Calculated properties

## Cs$_3$AgO (space group P6$_3$/mmc)
r2SCAN results
volume of the conventional unit cell: 406.4 Å³
number of formula units Z: 2

## monoclinic TbTaO4 (space group #15)
r2SCAN results
unit cell volume (24 atoms): 296.9 Å³
volume per atom: 12.37 Å³

## Ba$_4$P$_2$IBr (space group P2/m)
PBEsol results
volume of the unit cell: 299.5 Å³
number of formula units Z: 1

## GdYBi$_{22}$Cu$_8$O$_{48}$ (space group P1)
r2SCAN+U results
cell volume (80 atoms): 1179 Å³

## LiIrBeAl (space group F$\bar{4}$3m)
r2SCAN results
unit-cell volume: 193.4 Å³
number of atoms in the cell: 16
volume per atom: 12.09 Å³

## Hg$_2$ZnS$_3$ (space group Cc)
HSE06 results
volume of the conventional unit cell: 569.0 Å³
number of formula units Z: 4

## HfCoP (space group P$\bar{6}$2m)
MACE-MPA-0 (machine-learned potential) results
unit-cell volume (Z = 3): 122.4 Å³

## beta-cristobalite-type GeO$_2$ (space group I$\bar{4}$2d)
WC results
unit cell volume (Z = 4): 193.0 Å³
volume per atom: 16.08 Å³

## TiMoPtNi (space group Pmmm)
SCAN results
unit cell volume (4 atoms): 55.18 Å³

## Al$_{72}$PO$_{72}$N$_{23}$ (space group P3m1)
r2SCAN results
unit cell volume (168 atoms): 1537 Å³

## BaScSn (space group P4/nmm)
r2SCAN+rVV10 results
unit-cell volume (Z = 2): 203.2 Å³
volume per atom: 33.86 Å³

## VSb3Rh12 (space group Im-3m)
PBEsol results
unit-cell volume: 466.9 Å³
number of formula units Z: 2

## VTe$_2$ (space group P$\bar{3}$m1)
BEEF-vdW results
remark: doubtful: it relaxed to a cell whose proportions differ from the given one's by over 8%
unit-cell volume: 82.10 Å³
number of formula units Z: 1

## Hf$_2$Ti$_2$N$_3$ (space group I4/mmm)
r2SCAN results
cell volume (14 atoms): 170.0 Å³
volume per atom: 12.14 Å³

## Fe$_2$AsTe (space group P6$_3$/mmc)
MS0 results
unit cell volume (Z = 2): 125.4 Å³
volume per atom: 15.67 Å³

## InGaAlAs$_3$ (space group Pmm2)
PBEsol results
volume of the unit cell (Z = 2): 294.2 Å³

## Ta$_5$VRhNi (space group Pmm2)
PBEsol results
volume of the unit cell: 126.2 Å³
number of atoms in the cell: 8

## Mg2Si3GeO10 (space group P-1)
MACE-MPA-0 (machine-learned potential) results
cell volume V (16 atoms): 164.9 Å³

## NbSeBr (space group R3m)
r2SCAN+rVV10 results
unit-cell volume (hexagonal axes): 201.2 Å³
number of atoms in the cell: 9
volume per atom: 22.36 Å³

## RhCu (space group P4/nmm)
LDA results
unit cell volume (4 atoms): 48.76 Å³

## TlCuI$_2$ (space group I$\bar{4}$m2)
r2SCAN+rVV10 results
volume of the conventional unit cell: 253.4 Å³
number of atoms in the cell: 8

## Nb5V2 (space group R-3m)
PBEsol results
unit cell volume (hexagonal axes, Z = 3): 340.9 Å³

## MgAl$_2$GeO$_6$ (space group R$\bar{3}$)
HSE06 results
unit cell volume (hexagonal axes): 298.5 Å³
number of atoms in the cell: 30
volume per atom: 9.949 Å³

## K$_2$SF$_4$Cl$_2$ (space group I4/m)
r2SCAN results
unit-cell volume: 381.9 Å³
number of formula units Z: 2

## Y$_3$Ag$_2$PdSi$_2$Ge (space group Amm2)
r2SCAN results
conventional cell volume: 357.1 Å³
number of formula units Z: 2
volume per atom: 19.84 Å³

## Hf3ZrNb4N8 (space group P-6m2)
PBEsol results
unit cell volume: 175.0 Å³
number of formula units Z: 1

## CsBrF2 (space group Pnnm)
PET-MAD-S 1.6+D3(BJ) (machine-learned potential) results
unit cell volume: 217.6 Å³
number of formula units Z: 2

## K$_3$BO$_3$ (space group P6$_3$/m)
PBE results
unit cell volume: 339.8 Å³
number of atoms in the cell: 14

## CuInSe$_2$ (space group I$\bar{4}$2m)
PET-MAD-S 1.6 (machine-learned potential) results
volume of the conventional unit cell (16 atoms): 422.2 Å³

## hcp Fe
PBE results
unit cell volume (2 atoms): 20.40 Å³
volume per atom: 10.20 Å³

## Ca$_2$OsSi$_2$ (space group C2/m)
r2SCAN results
unit-cell volume: 414.4 Å³
number of formula units Z: 4

## ScTaO4 (space group Cmmm)
PBEsol results
volume of the conventional unit cell (Z = 2): 142.0 Å³